DFT results

| Formula | Space group | Method | D(E_F) [per eV per atom] |
|---|---|---|---|
| Ca2MnIr4Ge3 | P-4m2, no. 115 | r²SCAN | 0.33 |
| Ce6PSe3S2 | C2/m | r²SCAN | 0.68 |
| CaMg4Au | Pmma | r²SCAN | 0.40 |
| Pd2Au3Sn2 | C2/m, no. 12 | r²SCAN | 0.31 |
| BaAu2Sn4 | P42/mnm, no. 136 | r²SCAN | 0.48 |
| LaMg9Ag3 | C2/m | r²SCAN | 0.47 |
| La2RhAg2 | C2/m, no. 12 | r²SCAN | 0.57 |
| MnSbS3 | Pnma, no. 62 | r2SCAN+rVV10 | 0.093 |
| ZrTaMn2Ir2Al2 | P-4m2 | r²SCAN | 0.55 |
| Sr2MgPd4Al3 | P-4m2, no. 115 | r²SCAN | 0.44 |
| TiNb2S4 | C2/m | r²SCAN | 0.32 |
| Ta3NbIn2C2 | P3m1, no. 156 | r²SCAN | 0.40 |